{"formula": "Cd3SeTe2", "sg": "I-4m2, no. 119", "xc": "PBEsol+D3", "unit-cell volume (12 atoms) [Å³]": 370.3, "volume per atom [Å³]": 30.86}
{"formula": "CaPtSi", "sg": "P213, no. 198", "xc": "hybrid DFT (HSE06)", "unit cell volume [Å³]": 256.1, "number of formula units Z": 4}
{"formula": "Au3Ag2Sn", "sg": "C2/m, no. 12", "xc": "DFT-LDA", "unit cell volume [Å³]": 211.1, "number of atoms in the cell": 12, "volume per atom [Å³]": 17.59}
{"formula": "ZrIrAu", "sg": "Cmcm, no. 63", "xc": "DFT (r2SCAN)", "cell volume V (Z = 4) [Å³]": 214.2, "volume per atom [Å³]": 17.85}
{"formula": "rock salt CrC", "xc": "mBEEF", "volume of the conventional unit cell [Å³]": 70.58, "number of formula units Z": 4}
{"formula": "Al2SSe2", "sg": "Cm", "xc": "DFT (PBEsol)", "remark": "doubtful: it relaxed to a cell whose proportions differ from the given one's by over 8%", "unit-cell volume [Å³]": 236.2, "number of formula units Z": 2}
{"formula": "ScIr2Ga4", "sg": "R-3m, no. 166", "xc": "hybrid DFT (HSE06)", "unit cell volume (hexagonal axes, 21 atoms) [Å³]": 336.6, "volume per atom [Å³]": 16.03}
{"formula": "Ni4Ga3Ge", "sg": "R3, no. 146", "xc": "DFT (PBEsol)", "unit cell volume (hexagonal axes, 24 atoms) [Å³]": 292.6, "volume per atom [Å³]": 12.19}
{"formula": "Pt4Ni3Ga", "sg": "I4/mmm", "xc": "MACE-MPA-0 (machine-learned potential)", "unit cell volume [Å³]": 219.0, "number of atoms in the cell": 16}
{"formula": "W2MoN6", "sg": "P-62m, no. 189", "xc": "DFT (r2SCAN)", "cell volume V [Å³]": 85.50, "number of formula units Z": 1}
{"formula": "HfTiSi2", "sg": "Pmn21", "xc": "DFT (PBEsol)", "volume of the conventional unit cell [Å³]": 125.4, "number of formula units Z": 2}
{"formula": "Cr6CoAl", "sg": "P4/mmm, no. 123", "xc": "SevenNet-l3i5 (machine-learned potential)", "volume of the unit cell (Z = 1) [Å³]": 97.90, "volume per atom [Å³]": 12.24}
{"formula": "Ti8In8ON3", "sg": "R-3m, no. 166", "xc": "DFT (r2SCAN)", "volume of the unit cell (hexagonal axes) [Å³]": 984.0, "number of formula units Z": 3}
{"formula": "Cd3Zn2SeTe2S2", "sg": "Pm", "xc": "DFT (PBEsol)", "unit cell volume [Å³]": 532.6, "number of formula units Z": 2, "volume per atom [Å³]": 26.63}
{"formula": "RbTl2NbSe4", "sg": "I-42m, no. 121", "xc": "r2SCAN+rVV10", "unit cell volume (Z = 2) [Å³]": 508.9}
{"formula": "Ca2BiTaO6", "sg": "P4/mmm, no. 123", "xc": "DFT-LDA", "unit cell volume (10 atoms) [Å³]": 143.7}
{"formula": "Ti2P", "sg": "P-62m, no. 189", "xc": "DFT (PBE)", "volume of the unit cell [Å³]": 133.1, "number of formula units Z": 3}
{"formula": "Sc3GaO", "sg": "P63/mmc, no. 194", "xc": "SevenNet-l3i5 (machine-learned potential)", "unit cell volume (10 atoms) [Å³]": 168.5, "volume per atom [Å³]": 16.85}
{"formula": "Ta2W2CN3", "sg": "P3m1, no. 156", "xc": "DFT (PBEsol)", "cell volume V (Z = 1) [Å³]": 83.48}
{"formula": "In3B2P2As3", "sg": "R3m, no. 160", "xc": "PBEsol0", "cell volume V (hexagonal axes, 30 atoms) [Å³]": 619.3}
{"formula": "Sr4TeSI2", "sg": "P2/m, no. 10", "xc": "DFT (PBEsol)", "volume of the conventional unit cell [Å³]": 264.5, "number of atoms in the cell": 8}
{"formula": "BaSn2O5", "sg": "C2/m, no. 12", "xc": "DFT (PBEsol)", "cell volume V (48 atoms) [Å³]": 708.6, "volume per atom [Å³]": 14.76}
{"formula": "Li4La3Ge4", "sg": "Immm, no. 71", "xc": "DFT (PBE)", "conventional cell volume (22 atoms) [Å³]": 474.8}
{"formula": "PbCl2F", "sg": "I4/mmm, no. 139", "xc": "vdW-DF", "cell volume V (Z = 4) [Å³]": 569.5, "volume per atom [Å³]": 35.59}
{"formula": "alpha-quartz SiO2", "sg": "P3221", "xc": "revPBE", "cell volume V (9 atoms) [Å³]": 124.6, "volume per atom [Å³]": 13.84}
{"formula": "SrPbSTe", "sg": "R3m, no. 160", "xc": "hybrid DFT (HSE06)", "cell volume (hexagonal axes, Z = 3) [Å³]": 378.5}
{"formula": "Ac2GeI2", "sg": "R-3m", "xc": "r2SCAN+rVV10", "cell volume (hexagonal axes) [Å³]": 618.3, "number of atoms in the cell": 15}
{"formula": "BaCrSb2", "sg": "I4/mmm, no. 139", "xc": "MACE-MPA-0 (machine-learned potential)", "unit-cell volume [Å³]": 496.9, "number of formula units Z": 4}
{"formula": "rhombohedral NaNbO3", "sg": "R3c, no. 161", "xc": "DFT-LDA", "conventional cell volume (hexagonal axes, 30 atoms) [Å³]": 345.7, "volume per atom [Å³]": 11.52}
{"formula": "K", "sg": "Im-3m, no. 229", "xc": "AM05", "conventional cell volume (2 atoms) [Å³]": 148.3, "volume per atom [Å³]": 74.17}
{"formula": "Nb2Rh2In", "sg": "I4/mmm, no. 139", "xc": "DFT (r2SCAN)", "cell volume [Å³]": 168.6, "number of atoms in the cell": 10}
{"formula": "Ir2NiCuAl2", "sg": "P4mm, no. 99", "xc": "MACE-MPA-0 (machine-learned potential)", "unit cell volume (12 atoms) [Å³]": 155.3}